Computed values

orthorhombic Cu3Rh2Sr (space group Cmcm) by r²SCAN => ΔE_hull 72 meV/atom, E_coh 4.14 eV/atom, electronic DOS g(EF) 0.48 per eV per atom, γ_bare 6.78 mJ/(mol K²), theoretical density 7.68 g/cc
orthorhombic Ni2CoCa2As3 (space group Immm) by r²SCAN => ΔE_hull 41 meV/atom, E_coh 4.09 eV/atom, electronic DOS g(EF) 0.49 per eV per atom, γ_bare 9.20 mJ/(mol K²), theoretical density 5.82 g/cc
tetragonal AuCuV (space group P4/nmm) by r²SCAN => ΔE_hull 80 meV/atom, E_coh 4.02 eV/atom, electronic DOS g(EF) 0.52 per eV per atom, γ_bare 3.69 mJ/(mol K²), theoretical density 12.06 g/cc, heat of formation with spin-orbit effects included -0.039 eV/atom
CuSn with Sb substituted for 5 of the 10 Sn atoms by r²SCAN => relative volume change upon formation from the pure elements -7.35 %, formation energy relative to the pure elements -0.0188 eV/atom, E(compound) − E(competing phases) 0.0072 eV/atom
TaAl (space group P21/m) by PBEsol => lowest ω_opt(Γ) (< 0 if imaginary) 116.9 1/cm, average linear CTE at room temperature 7.181 10⁻⁶/K, mode-averaged Grüneisen parameter at room temperature 1.503, constant-pressure heat capacity (Cp) at room temperature 46.50 J/(mol K), S at 298.15 K 58.42 J/(mol K) [expt.: TaAl (phase not stated): linear thermal expansion coefficient 11.43 10⁻⁶/K]
tetragonal Ga2MgCa3 (space group P4/mmm) by r²SCAN => ΔE_hull 53 meV/atom, E_coh 2.63 eV/atom, electronic DOS g(EF) 0.53 per eV per atom, γ_bare 7.56 mJ/(mol K²), theoretical density 2.97 g/cc
TiV2Se4 (space group C2/m) by r²SCAN => phonon entropy Sph(50 K) 18.2 J/(mol K), phonon entropy Sph(100 K) 70.0 J/(mol K), phonon entropy Sph(200 K) 162.4 J/(mol K), phonon entropy Sph(298 K) 225.4 J/(mol K), phonon entropy Sph(600 K) 343.7 J/(mol K), phonon entropy Sph(1000 K) 431.9 J/(mol K)
tetragonal In5PdLa (space group P4/mmm) by r²SCAN => ΔE_hull 0.0 meV/atom, E_coh 3.43 eV/atom, electronic DOS g(EF) 0.41 per eV per atom, γ_bare 6.86 mJ/(mol K²), theoretical density 7.87 g/cc
orthorhombic CuMg2Ca (space group Cmcm) by r²SCAN => ΔE_hull 11 meV/atom, E_coh 2.47 eV/atom, electronic DOS g(EF) 0.48 per eV per atom, γ_bare 4.52 mJ/(mol K²), theoretical density 2.76 g/cc
TiTaZn2 (space group P4/mmm) by r²SCAN => ΔE_hull 69 meV/atom, E_coh 4.05 eV/atom, electronic DOS g(EF) 0.43 per eV per atom, γ_bare 4.04 mJ/(mol K²), theoretical density 9.61 g/cc, heat of formation with spin-orbit effects included -0.150 eV/atom
orthorhombic ZnPt2Sc (space group Pmmn) by r²SCAN => ΔE_hull 18 meV/atom, E_coh 5.25 eV/atom, electronic DOS g(EF) 0.37 per eV per atom, γ_bare 3.52 mJ/(mol K²), theoretical density 13.18 g/cc, heat of formation with spin-orbit effects included -1.000 eV/atom
orthorhombic NpPN (space group Cmcm) by r²SCAN => ΔE_hull 123 meV/atom, E_coh 5.41 eV/atom, electronic DOS g(EF) 0.53 per eV per atom, γ_bare 3.72 mJ/(mol K²), theoretical density 9.78 g/cc, heat of formation with spin-orbit effects included -1.244 eV/atom